DFT results

[r²SCAN+rVV10] monolayer MoSi2N4 stacked on monolayer HfSe3: interlayer binding energy = 18.36 meV/Å², separation between the two sheets = 3.417 Å, interface dipole Δ = -0.085 eV